Calculated properties

vacancy-ordered double perovskite SnCs2Cl6 | PET-OMat-S (machine-learned potential) | conventional cell volume: 1244 Å³ | number of atoms in the cell: 36 | volume per atom: 34.57 Å³
Sr2SnTiO6 in I4/m | rigid-ion Morse (force field) (remark: doubtful) | unit cell volume (Z = 2): 254.7 Å³